r²SCAN+rVV10 shifted to the HSE06 gap run on trigonal Cs₂YScSe₄ (space group P-3m1) finished: calculated energy difference ΔE (absorption onset minus band gap) = 0.78 eV, direct absorption onset at α = 10 μm⁻¹ = 3.35 eV, direct contribution to the absorption coefficient at 589 nm = 0.00 per μm, η_max of an ideal 0.5 μm thick solar cell (direct transitions only) = 1.9 %
r²SCAN shifted to the HSE06 gap run on CsRbCl2F2 (space group I4mm) finished: calculated energy difference ΔE (absorption onset minus band gap) = 0.19 eV, direct absorption onset at α = 10 μm⁻¹ = 4.94 eV, direct contribution to the absorption coefficient at 589 nm = 0.00 per μm, η_max of an ideal 0.5 μm thick solar cell (direct transitions only) = 0.0 %
r²SCAN+rVV10 shifted to the HSE06 gap run on monoclinic Ba₂Hf₃S₈ (space group C2/m) finished: calculated energy difference ΔE (absorption onset minus band gap) = 0.19 eV, direct absorption onset at α = 10 μm⁻¹ = 3.43 eV, direct contribution to the absorption coefficient at 589 nm = 0.00 per μm, η_max of an ideal 0.5 μm thick solar cell (direct transitions only) = 7.0 %
r²SCAN+rVV10 shifted to the HSE06 gap run on trigonal Zr₃TeI₇ (space group P3m1) finished: calculated energy difference ΔE (absorption onset minus band gap) = 0.50 eV, direct contribution to the absorption coefficient at 589 nm = 8.6 per μm, η_max of an ideal 0.5 μm thick solar cell (direct transitions only) = 18.6 %
r²SCAN+rVV10 shifted to the HSE06 gap run on monoclinic AgIrBr₄ (space group C2/m) finished: calculated energy difference ΔE (absorption onset minus band gap) = 0.64 eV, direct absorption onset at α = 10 μm⁻¹ = 2.76 eV, direct contribution to the absorption coefficient at 589 nm = 0.00 per μm, η_max of an ideal 0.5 μm thick solar cell (direct transitions only) = 8.5 %
r²SCAN+rVV10 shifted to the HSE06 gap run on RbLiCdTe2 (space group I-4m2) finished: calculated energy difference ΔE (absorption onset minus band gap) = 0.11 eV, direct absorption onset at α = 10 μm⁻¹ = 3.17 eV, direct contribution to the absorption coefficient at 589 nm = 0.00 per μm, η_max of an ideal 0.5 μm thick solar cell (direct transitions only) = 14.4 %
r²SCAN+U+rVV10 shifted to the HSE06 gap run on monoclinic TlMoHBr₆ (space group C2) finished: calculated energy difference ΔE (absorption onset minus band gap) = 0.05 eV, direct absorption onset at α = 10 μm⁻¹ = 1.73 eV, η_max of an ideal 0.5 μm thick solar cell (direct transitions only) = 22.8 %
r²SCAN+rVV10 shifted to the HSE06 gap run on rhombohedral TlAg₂RuCl₆ (space group R-3) finished: calculated energy difference ΔE (absorption onset minus band gap) = 0.11 eV, direct absorption onset at α = 10 μm⁻¹ = 2.63 eV, direct contribution to the absorption coefficient at 589 nm = 8.0 per μm, η_max of an ideal 0.5 μm thick solar cell (direct transitions only) = 21.6 %
r²SCAN shifted to the HSE06 gap with spin–orbit coupling run on Rb2PbI2Br2 (space group I4/mmm) finished: calculated energy difference ΔE (absorption onset minus band gap) = 0.00 eV, direct absorption onset at α = 10 μm⁻¹ = 3.02 eV, direct contribution to the absorption coefficient at 589 nm = 4.3 per μm, η_max of an ideal 0.5 μm thick solar cell (direct transitions only) = 27.2 %
r²SCAN+rVV10 shifted to the HSE06 gap run on hexagonal La₃AgGeSe₇ (space group P6₃) finished: calculated energy difference ΔE (absorption onset minus band gap) = 0.37 eV, direct absorption onset at α = 10 μm⁻¹ = 2.93 eV, direct contribution to the absorption coefficient at 589 nm = 0.00 per μm, η_max of an ideal 0.5 μm thick solar cell (direct transitions only) = 9.5 %
r²SCAN shifted to the HSE06 gap run on tetragonal Cu₂GaAlSe₄ (space group I-42m) finished: calculated energy difference ΔE (absorption onset minus band gap) = 0.04 eV, direct absorption onset at α = 10 μm⁻¹ = 2.51 eV, direct contribution to the absorption coefficient at 589 nm = 4.8 per μm, η_max of an ideal 0.5 μm thick solar cell (direct transitions only) = 30.9 %
r²SCAN shifted to the HSE06 gap run on monoclinic Na₃NpHf₂N₆ (space group C2/m) finished: calculated energy difference ΔE (absorption onset minus band gap) = 0.14 eV, direct absorption onset at α = 10 μm⁻¹ = 2.66 eV, direct contribution to the absorption coefficient at 589 nm = 0.79 per μm, η_max of an ideal 0.5 μm thick solar cell (direct transitions only) = 16.6 %